{"formula": "monoclinic CdSbP", "sg": "No. 5", "case": "+1.5% [100] uniaxial strain, lateral dimensions fixed", "xc": "B3LYP", "frequency of the lowest Γ-point optical mode (negative values denote imaginary frequencies) [1/cm]": 47.61}
{"formula": "(010) orthorhombic InAgTe2 surface", "sg": "No. 33", "case": "thickness t = 4.5 Å", "xc": "r²SCAN+D3(BJ)-ATM", "E_surf [J/m2]": 0.34}
{"formula": "tetragonal Ga2Ni3IrMn2", "sg": "No. 115", "xc": "DFT-PBEsol", "formation enthalpy [eV/atom]": -0.30}
{"formula": "cubic TaLuRa2O6", "sg": "No. 225", "xc": "DFT (r2SCAN)", "formation enthalpy [eV/atom]": -3.42}
{"formula": "In4SeS5", "sg": "Pmmn", "xc": "HSE06+SOC", "S_undoped(900 K) [μV K⁻¹]": -570}
{"formula": "orthorhombic Mn5Ge", "sg": "No. 65", "xc": "DFT (r2SCAN)", "K0 [GPa]": 72}
{"formula": "lenaite (FeAgS2)", "xc": "DFT (r2SCAN)", "avg. on-site spring constant k of Ag [N/m]": 47, "avg. on-site spring constant k of Fe [N/m]": 173, "avg. on-site spring constant k of S [N/m]": 132}
{"formula": "Ga7PAs4Sb2", "sg": "R3m", "xc": "DFT (r2SCAN)", "VRH shear modulus G [GPa]": 42.29, "VRH Young's modulus [GPa]": 104.6, "elastic modulus C11 [GPa]": 127.6, "elastic modulus C12 [GPa]": 39.24, "elastic modulus C13 [GPa]": 30.39, "elastic modulus C33 [GPa]": 140.9}
{"formula": "KZr2(AsO4)3", "sg": "R-3c", "xc": "DFT (r2SCAN)", "phonon free energy at 50 K [meV/atom]": 71, "phonon free energy at 100 K [meV/atom]": 69, "phonon free energy at 200 K [meV/atom]": 57, "phonon free energy at 298 K [meV/atom]": 38, "phonon free energy at 600 K [meV/atom]": -56, "phonon free energy at 1000 K [meV/atom]": -234}
{"formula": "MgPSe3 on WSe2", "xc": "r²SCAN+rVV10 with HSE06 band edges", "remark": "this method failed a lab check: barrier for holes", "band offset VBM(bottom layer) − VBM(top layer) [eV]": 1.37}
{"formula": "tetragonal Au2Sc", "sg": "No. 139", "xc": "DFT (r2SCAN)", "D(EF) [per eV per atom]": 0.34}
{"formula": "Mg4RhAg2", "sg": "R-3m", "xc": "DFT (r2SCAN)", "Rh-site Vzz [×10²¹ V/m²]": -2.07, "asymmetry parameter η of the Rh EFG tensor": 0.00, "Ag-site Vzz [×10²¹ V/m²]": -2.02, "asymmetry parameter η of the Ag EFG tensor": 0.00}
{"formula": "tetragonal AlZn2CuTe4", "sg": "No. 121", "case": "In incorporated on the Zn sublattice (InZn)", "xc": "hybrid DFT (HSE06)", "transition level (−1/+1) above Ev [eV]": 1.70, "transition level (−1/+1) below Ec [eV]": 0.56}
{"formula": "Na2UO2(BO3)", "sg": "Cmcm", "case": "(001) surface, ending in half a plane of Na over O", "xc": "r²SCAN+U", "computed surface band gap [eV]": 1.96}
{"formula": "YSc2AuO", "sg": "P4/mmm", "xc": "DFT (r2SCAN)", "mean atoms-in-molecules (AIM) charge on Y [e]": 1.62, "mean atoms-in-molecules (AIM) charge on Sc [e]": 1.45, "mean atoms-in-molecules (AIM) charge on Au [e]": -2.94, "mean atoms-in-molecules (AIM) charge on O [e]": -1.59}
{"formula": "(112) tetragonal Cs6O surface", "sg": "No. 139", "xc": "DFT (r2SCAN)", "E_surf [J/m2]": 0.06}